First-principles data

Cu₂ZnGeTe₃S (space group Cm) by HSE06 + spin-orbit coupling -> thermoelectric power of the undoped crystal along its lowest-resistivity direction at 300 K 111 μV K⁻¹, thermoelectric power of the undoped crystal along its lowest-resistivity direction at 600 K 17 μV K⁻¹, thermoelectric power of the undoped crystal along its lowest-resistivity direction at 900 K -4 μV K⁻¹, intrinsic thermopower along the second most conductive direction at 300 K -181 μV K⁻¹, intrinsic thermopower along the second most conductive direction at 600 K -78 μV K⁻¹, intrinsic thermopower along the second most conductive direction at 900 K -40 μV K⁻¹
W₂ReTc (space group P4₂/mmc) by r2SCAN -> ρ 17.64 g cm⁻³, cohesive energy 7.35 eV atom⁻¹, N(EF) 0.923 per eV per atom
1L PtSe₂/AuAl₂(111) interface by r²SCAN+rVV10 -> rigid work of separation 0.916 J m⁻², interlayer spacing at the contact 2.345 Å, contact work function 4.504 eV
Ag₂CuTe₂S₆ (space group C2/m) by r2SCAN -> Ag 4d partial density of states at the Fermi level per eV per Ag atom 0.18, Cu 3d partial density of states at the Fermi level per eV per Cu atom 0.56, Te 5s partial density of states at the Fermi level per eV per Te atom 0.054, Te 5p partial density of states at the Fermi level per eV per Te atom 0.042, S 3p partial density of states at the Fermi level per eV per S atom 0.33
GdPd₂Cd (space group P6₃/mmc) by r2SCAN -> closest Pd–Cd contact distance 2.76 Å, closest Gd–Pd contact distance 3.00 Å
silver tin diselenide (AgSnSe₂) (space group P4/mmm) by r2SCAN -> ratio of absorption cross-section to particle volume for a small sphere suspended in water at wavelengths of 400 to 700 nm 16 μm²/μm³, ratio of absorption cross-section to particle volume for a small sphere suspended in water at wavelengths of 700 to 1350 nm 11 μm²/μm³
Zn₃P₂O₈ (space group P1̄), ε_[010] = -1.5%, uniaxial by HSE06 -> calculated electronic band gap 5.29 eV
Cd(VO)₂(PO₄)₂ (space group Fdd2) by r²SCAN+U -> Vzz at the P nucleus 1.26 ×10²¹ V/m², EFG asymmetry parameter η at the P site 0.60
Y₅Ni₂Bi (space group I4/mcm) by r2SCAN -> K0 63 GPa
iron dititanate (FeTi₂O₅) (space group C2/c), temp. 300 K by r²SCAN+U -> median mean free path of heat carriers 29 nm, median group velocity of heat-carrying phonons 3.7 km s⁻¹, κ-weighted median phonon relaxation time 5.7 ps
Ti₆O (space group P3̄1c) by r2SCAN -> ωp 2.14 eV, rms Fermi velocity ⟨v_F²⟩^(1/2) 2.22 ×10⁵ m/s, electrical resistivity times electron MFP 25.0 ×10⁻¹⁶ Ω m², minimum unscreened plasma frequency 2.09 eV, maximum plasma frequency 2.24 eV, ρ0λ along the best axis 22.3 ×10⁻¹⁶ Ω m²
monoclinic copper germanium sulfide (space group Cc) by SevenNet-0 (machine-learned potential) -> volume 18.8 Å³ per atom